formula & symmetry & functional & lowest zone-center optical phonon frequency from r2SCAN (imaginary modes shown as negative) [cm-1] & r2SCAN frequency of the highest-lying Γ phonon before the LO-TO correction [cm-1] & min. cell-doubling phonon freq. (r2SCAN, imaginary as negative) [cm-1] & r²SCAN minimum phonon frequency (negative if imaginary, otherwise set to 0) [cm-1] & maximum phonon energy ħω_max (r²SCAN) [cm-1] & ⟨ω$_{ph}$⟩ (r2SCAN) [cm-1] \\
\hline
LaNiZn & C2/m & r2SCAN, harmonic & 47 & 228 & 27 & 0 & 229 & 119 \\
rock-salt YBi & Fm-3m & r2SCAN+rVV10, harmonic & 143 & 143 & 51 & 0 & 175 & 107 \\
YGeTe$_{3}$ & R-3 & r2SCAN+rVV10, harmonic & 41 & 292 & 21 & 0 & 292 & 122 \\
B13As3 & P1 & r2SCAN+rVV10, harmonic & 167 & 1068 & 116 & 0 & 1076 & 614 \\
ZnZr$_{4}$N$_{3}$ & P6$_{3}$/mmc & r2SCAN, harmonic & 40 & 526 & 25 & 0 & 526 & 288 \\
Sc$_{8}$Ti$_{10}$N$_{21}$ & C2/m & r2SCAN, harmonic & 30 & 711 & 29 & 0 & 726 & 393 \\
Pd$_{5}$Ge$_{2}$ & C2/c & r2SCAN, harmonic & 42 & 269 & 22 & 0 & 269 & 137 \\